Simulation summary

Li3Mn3CN2 [P4/nmm] by r2SCAN -> magnetic moment 0.00 μB/formula unit
LiBa(CO3)F [P-6] by r2SCAN -> total spin moment per formula unit 0.00 μB
Ni-Ir compound NiIr [Fd-3m] by MS2 (remark: another spin order may be lower) -> net magnetic moment 1.03 μB/formula unit
V5O6 [P-1] by r2SCAN+U -> net magnetic moment 0.00 μB/formula unit
cesium thulium zirconium selenide (CsTmZrSe4) [P-1] by r2SCAN+rVV10 (remark: 4f moments left out) -> total magnetic moment 0.00 μB per formula unit
K7La5H2O10 [C2/m] by r2SCAN -> magnetic moment 0.00 μB per formula unit
hafnium zirconium sulfide (HfZrS6) [Pm] by optB86b-vdW -> total magnetic moment 0.00 μB/formula unit
sodium barium manganese oxide (NaBa4Mn2O9) [P321] by r2SCAN+U -> magnetic moment per formula unit 5.00 μB
C22H22CuN8O4 [P-1] by r2SCAN+rVV10 -> net magnetic moment 1.00 μB per formula unit
vanadium boride (V3B8) [Fmmm] by r2SCAN -> total magnetic moment 0.00 μB per formula unit
CuPN2 [I-42d] by r2SCAN -> total magnetic moment per formula unit 0.00 μB
Ca-Mg-Co-Rh compound Ca2MgCoRh [C2/c] by r2SCAN (remark: another spin order may be lower) -> magnetic moment 1.42 μB/formula unit
KNb3O8 (potassium triniobate) [Cmcm] by HSE06 -> net moment 0.00 μB per formula unit
Zr2TeBr6 [C2/m] by r2SCAN -> magnetic moment 0.00 μB/formula unit
gold indium antimonide (Au3InSb2) [P-62m] by r2SCAN+rVV10 -> total magnetic moment 0.00 μB/formula unit
CrO2 (chromium dioxide) [Pbcn] by r2SCAN -> magnetic moment 2.00 μB per formula unit
Ba3MnSb2O6 [P-3m1] by r2SCAN+U -> net magnetic moment 0.00 μB/formula unit
monoclinic Fe4Al13 by PBEsol -> total magnetic moment 0.00 μB per formula unit
potassium strontium osmium oxide (K2SrOs2O7) [I4/mmm] by r2SCAN -> net moment per formula unit 0.00 μB
titanium ruthenium aluminum silicide (Ti3Ru6AlSi2) [Fddd] by r2SCAN -> total spin moment per formula unit 0.00 μB
Na2WTe4O12 [C2/c] by r2SCAN+rVV10 -> magnetic moment 0.00 μB per formula unit
Co-Ni-Zn-Ga compound Co4Ni8Zn3Ga [P4/mmm] by r2SCAN -> total magnetic moment 0.00 μB per formula unit
Cs2VF2I4 [I4/mmm] by BEEF-vdW (remark: another spin order may be lower) -> net magnetic moment 1.00 μB/formula unit
rubidium manganese arsenide (RbMnAs) [P4/nmm] by HSE06 -> net magnetic moment per formula unit 0.00 μB
Zn5SeS4 [P3m1] by r2SCAN -> total magnetic moment 0.00 μB per formula unit
CuSn12Si16P3 [P1] by r2SCAN -> net magnetic moment 0.00 μB/formula unit
Sc3BSe6 [P63/m] by r2SCAN+rVV10 -> total magnetic moment per formula unit 0.00 μB
La2MnPt4Si3 [P-4m2] by r2SCAN -> magnetic moment per formula unit 0.00 μB
Zn4O2NF [P21/m] by r2SCAN -> net moment 0.00 μB per formula unit
Sc-Ni-Zn compound Sc3Ni2Zn [Fd-3m] by r2SCAN -> net magnetic moment per formula unit 0.00 μB
K2VS2O7 [P21212] by r2SCAN (remark: another spin order may be lower) -> total magnetic moment 2.99 μB per formula unit
BaGaAlSe4 [I-4] by HSE06 -> net magnetic moment 0.00 μB/formula unit